We ran GAM on monoclinic Au3 In3 S3 Se1 Te2 in No. 8 (remark: doubtful: this method may have relaxed the cell to another structure than the given one) and found that its unit cell volume is 769.7 Å³ and its number of atoms in the cell is 24.
We ran r²SCAN on MoRh5Pt2 in Pbam and found that its volume of the unit cell (16 atoms) is 228.3 Å³.
When tetragonal Cu5 Ga12 Gd2 in No. 139 is calculated with r²SCAN+rVV10, the cell volume V (Z = 2) is 633.1 Å³.
We ran r²SCAN on MnNi6Al in P4/mmm and found that its unit cell volume is 88.56 Å³ and its number of atoms in the cell is 8.
We ran SevenNet-l3i5 (machine-learned potential) on orthorhombic Cd1 Hg4 Se1 Te4 in No. 44 and found that its unit-cell volume is 711.0 Å³, its number of formula units Z is 2 and its volume per atom is 35.55 Å³.
When trigonal Mg2 O3 Zn1 in No. 164 is calculated with BLYP, the cell volume V (Z = 2) is 143.0 Å³.
We ran vdW-DF-C09 on BaSe in P63/mmc and found that its volume of the conventional unit cell (Z = 2) is 139.8 Å³.
When orthorhombic Ca2 Ge1 P2 in No. 36 is calculated with r²SCAN, the unit cell volume is 449.6 Å³ and the number of formula units Z is 4.
We ran GGA-PBEsol on trigonal Ba1 Nb1 O6 Rh1 in No. 149 and found that its cell volume (9 atoms) is 136.0 Å³.
When orthorhombic In1 La2 N1 in No. 63 is calculated with r²SCAN, the unit cell volume (Z = 4) is 390.1 Å³.
We ran HSE on tetragonal Ba1 Ge1 Ir1 in No. 129 and found that its volume of the unit cell (Z = 2) is 175.9 Å³ and its volume per atom is 29.32 Å³.
When gamma-TiAl in P4/mmm is calculated with DFT-LDA, the unit cell volume is 30.41 Å³, the number of atoms in the cell is 2 and the volume per atom is 15.20 Å³.
When F1 Li1 is calculated with optB88-vdW, the cell volume (8 atoms) is 65.65 Å³.
When rock-salt LaSe in Fm-3m is calculated with MACE-MPA-0 (machine-learned potential), the unit cell volume (8 atoms) is 227.1 Å³.
When monoclinic Cl2 Nb1 S2 in No. 12 is calculated with MACE-MPA-0+D3(BJ) (machine-learned potential), the volume of the unit cell is 433.6 Å³, the number of atoms in the cell is 20 and the volume per atom is 21.68 Å³.
We ran r²SCAN on SrCaCu in Cmcm and found that its unit cell volume is 406.7 Å³, its number of atoms in the cell is 12 and its volume per atom is 33.89 Å³.
When monoclinic Al1 Ba2 Ga3 Se8 in No. 6 is calculated with GGA-PBEsol, the unit cell volume is 393.0 Å³ and the number of formula units Z is 1.
We ran GGA-PBEsol on hexagonal La1 P1 Pb1 in No. 187 and found that its volume of the unit cell is 79.75 Å³, its number of atoms in the cell is 3 and its volume per atom is 26.58 Å³.
We ran r²SCAN on tetragonal Cs1 F4 Mg1 Tl1 in No. 107 and found that its unit cell volume (14 atoms) is 246.5 Å³.
We ran PET-OMat-S (machine-learned potential) on rhombohedral Bi1 Cl6 K1 in No. 166 and found that its volume of the conventional unit cell (hexagonal axes) is 857.2 Å³ and its number of formula units Z is 3.
We ran r²SCAN on orthorhombic Hf1 O6 Ti2 in No. 60 and found that its unit-cell volume (36 atoms) is 375.5 Å³ and its volume per atom is 10.43 Å³.
We ran HSE on TaNbAsP in Pmm2 and found that its cell volume V is 131.3 Å³, its number of formula units Z is 2 and its volume per atom is 16.41 Å³.
We ran PBE+U on monoclinic Ag2 Co1 O4 Sn1 in No. 7 and found that its cell volume V is 249.9 Å³ and its number of formula units Z is 2.
When orthorhombic Hf1 Si1 Ta1 in No. 62 is calculated with GGA-PBEsol, the cell volume (Z = 4) is 206.5 Å³ and the volume per atom is 17.21 Å³.
When tetragonal Cu4 Ni4 Rh1 in No. 139 is calculated with r²SCAN+rVV10, the unit cell volume (18 atoms) is 201.8 Å³ and the volume per atom is 11.21 Å³.
We ran optB86b-vdW on monoclinic Se4 Ti1 Zr1 in No. 10 and found that its conventional cell volume is 139.7 Å³, its number of atoms in the cell is 6 and its volume per atom is 23.28 Å³.
We ran r²SCAN on rock salt LiI and found that its unit-cell volume is 219.2 Å³ and its number of atoms in the cell is 8.
When monoclinic Na2 O2 Sn1 in No. 15 is calculated with r²SCAN+rVV10, the unit-cell volume (40 atoms) is 642.8 Å³ and the volume per atom is 16.07 Å³.
We ran GGA-PBEsol on monoclinic Mo1 O5 P1 in No. 15 and found that its unit cell volume (Z = 4) is 352.4 Å³ and its volume per atom is 12.59 Å³.
We ran GGA-PBEsol on HfSi4C5 in I-4 and found that its cell volume V (Z = 2) is 225.7 Å³.
When T-La2CuO4 in No. 139 is calculated with PET-OMat-S (machine-learned potential), the unit cell volume is 191.7 Å³ and the number of formula units Z is 2.
When hexagonal Hf3 N4 Zr1 in No. 194 is calculated with r²SCAN, the conventional cell volume is 187.7 Å³ and the number of formula units Z is 2.